compound & theory & remark & result & observed \\
\hline
CuSe$_{2}$(101)/PtO$_{2}$(110) interface & r²SCAN+rVV10 with HSE06 band edges & this method failed a lab check: a barrier's change between two metals on one substrate & Schottky barrier to the conduction band 0.93 eV; Schottky barrier to the valence band 1.18 eV & - \\
Y deposited on Ga$_{2}$AsP(001) & r²SCAN with HSE06 band edges & this method failed a lab check: a barrier's change between two contacts on one III–V crystal; this method failed a lab check: a barrier's change between two nitrides or other such compounds on Si or Ge & Schottky barrier to the conduction band 0.57 eV; Schottky barrier to the valence band 1.23 eV & - \\
interface between W(110) and Al$_{2}$O$_{3}$(11$\bar{2}$0) (corundum type) & r²SCAN+rVV10 with HSE06 band edges & - & Schottky barrier to the conduction band 2.99 eV & W on Al2O3: Schottky barrier for electrons 3.9 eV (film, STM hot-electron injection) \\
RuAl(110)/monolayer WS$_{2}$ contact & r²SCAN+rVV10 with HSE06 band edges & this method failed a lab check: a barrier's change between two contacts, against spectra & Schottky barrier to the conduction band 0.848 eV; Schottky barrier to the valence band 1.218 eV & - \\
LaRu2 on 4H-SiC(000-1) & r²SCAN with HSE06 band edges & this method failed its lab check & Schottky barrier to the conduction band 1.36 eV; Schottky barrier to the valence band 1.78 eV & - \\
Rh2P on 6H-SiC(0001) & r²SCAN with HSE06 band edges & this method failed its lab check & Schottky barrier to the conduction band 0.86 eV; Schottky barrier to the valence band 2.05 eV & - \\
Pt$_{5}$Se$_{4}$(001)/AlF$_{3}$(10$\bar{1}$4) interface & r²SCAN+rVV10 with HSE06 band edges & this method failed a lab check: a barrier's change between two metals on one substrate & Schottky barrier to the conduction band 4.41 eV; Schottky barrier to the valence band 6.34 eV & - \\
ErSi deposited on Si(111), with Ga segregation & r²SCAN with HSE06 band edges & this method failed its lab check; 4f levels left out & Schottky barrier to the conduction band 0.54 eV; Schottky barrier to the valence band 0.58 eV & - \\